WMo3Se8 (Pmm2) by rev-vdW-DF2 → unit cell volume 246.7 Å³, number of formula units Z 1
ordered In$_{0.375}$Ga$_{0.625}$Sb$_{0.625}$As$_{0.375}$ (Pmm2) by MACE-MPA-0 (machine-learned potential) → unit cell volume (16 atoms) 476.0 Å³
MoO$_{5}$W (Pmma) by r²SCAN → unit-cell volume (14 atoms) 168.0 Å³
CuPt$_{2}$ (P6$_{3}$/mmc) by r²SCAN → conventional cell volume 85.27 Å³, number of atoms in the cell 6, volume per atom 14.21 Å³
bismuth oxide (R$\bar{3}$c) by HSE06 → unit cell volume (hexagonal axes, 30 atoms) 490.2 Å³
Hf3ZrV8 (P3m1) by r²SCAN → cell volume V 200.6 Å³, number of formula units Z 1
P$_{2}$Sb$_{4}$Sn$_{3}$Zn$_{3}$ (Cm) by MACE-MPA-0 (machine-learned potential) → unit cell volume (24 atoms) 689.4 Å³
triiron silicide (Fm$\bar{3}$m) by r²SCAN (remark: doubtful) → unit cell volume 178.0 Å³, number of formula units Z 4
Zn5SSe2Te2 (R3m) by revPBE → volume of the unit cell (hexagonal axes) 776.1 Å³, number of formula units Z 3, volume per atom 25.87 Å³
cubic rubidium zinc fluoride by PBE → volume of the conventional unit cell 73.65 Å³, number of atoms in the cell 5
Au$_{2}$MgMnN$_{2}$Ni$_{4}$ (I4/mmm) by r2SCAN+rVV10 (remark: not the ground state) → conventional cell volume 232.5 Å³, number of formula units Z 2
Ag2In2SeTe3 (C2) by r²SCAN → unit cell volume (16 atoms) 520.1 Å³, volume per atom 32.51 Å³
TiMoS4 (P-6m2) by r2SCAN+D3(BJ) → unit cell volume 110.6 Å³, number of formula units Z 1, volume per atom 18.43 Å³
LaN$_{2}$Th (Pmmn) by r²SCAN → volume of the conventional unit cell 143.1 Å³, number of formula units Z 2
Zr4C3N (Pm-3m) by PET-OMat-S (machine-learned potential) → cell volume V 102.6 Å³, number of formula units Z 1
Cs$_{2}$CuF$_{6}$Pb (Fm$\bar{3}$m) by SevenNet-l3i5 (machine-learned potential) → unit cell volume (40 atoms) 749.7 Å³, volume per atom 18.74 Å³
MoNb$_{2}$ (P$\bar{3}$m1) by PBE → conventional cell volume (Z = 1) 51.48 Å³, volume per atom 17.16 Å³
ClLiNa$_{2}$O (P4/mmm) by PET-MAD-S 1.6 (machine-learned potential) → cell volume 77.58 Å³, number of formula units Z 1
AsGa$_{3}$N$_{3}$Sc (P3m1) by r²SCAN → unit cell volume (8 atoms) 117.0 Å³
BiLuO$_{4}$ (P4/nbm) by r2SCAN+rVV10 → unit-cell volume 149.8 Å³, number of atoms in the cell 12
sodium molybdate (Fddd) by r²SCAN → volume of the conventional unit cell (Z = 8) 835.5 Å³
LaNi2Rh2Sn (Cmmm) by r²SCAN → unit cell volume 206.2 Å³, number of atoms in the cell 12
Ba$_{2}$N$_{5}$Zr$_{2}$ (P4/mmm) by SG4 → volume of the unit cell 154.0 Å³, number of atoms in the cell 9
Nb$_{5}$Si$_{3}$Ti (R3) by PET-OMat-S (machine-learned potential) → volume of the unit cell (hexagonal axes) 476.9 Å³, number of formula units Z 3
tetragonal SiS2 (I-42d) by PBE+D3(BJ) → volume of the unit cell (Z = 4) 252.0 Å³
ordered Sc$_{0.875}$In$_{0.125}$N (C2/m) by PBE → unit cell volume (32 atoms) 373.6 Å³
ordered Ga$_{0.5}$Al$_{1.5}$O$_{3}$ (Pna2$_{1}$) by HSE06 → volume of the conventional unit cell (40 atoms) 367.6 Å³
Ga$_{2}$SSi (I$\bar{4}$2d) by MACE-MPA-0 (machine-learned potential) → unit-cell volume (16 atoms) 350.3 Å³, volume per atom 21.89 Å³
Pb$_{2}$Pd (I4/mcm) by r2SCAN+rVV10 → volume of the unit cell (Z = 4) 277.8 Å³
AlCd (Fd$\bar{3}$m) by PBEsol → conventional cell volume (16 atoms) 316.3 Å³
Li2CuCl3 (I4/mmm) by PBEsol → unit cell volume 192.1 Å³, number of atoms in the cell 12, volume per atom 16.00 Å³
Fr2TlScCl6 (Fm-3m) by r²SCAN → volume of the unit cell 1369 Å³, number of atoms in the cell 40